First-principles data

* orthorhombic ZnNi8Ge2 in Immm: r2SCAN absorptive part of the interband relative permittivity at 3 eV 8.9, absorptive part of the interband relative permittivity at 5 eV 7.0
* rhombohedral Ir3Sc2Si in R-3m: r2SCAN absorptive part of the interband relative permittivity at 3 eV 13, absorptive part of the interband relative permittivity at 5 eV 8.2
* monoclinic Al2Pd4Y3 in C2/m: r2SCAN absorptive part of the interband relative permittivity at 3 eV 7.0, absorptive part of the interband relative permittivity at 5 eV 7.2
* orthorhombic AgBaGe in Imm2: r2SCAN absorptive part of the interband relative permittivity at 0.5 eV 9.9, absorptive part of the interband relative permittivity at 0.75 eV 9.5, absorptive part of the interband relative permittivity at 1 eV 12, absorptive part of the interband relative permittivity at 1.25 eV 13, absorptive part of the interband relative permittivity at 1.5 eV 16, absorptive part of the interband relative permittivity at 2 eV 21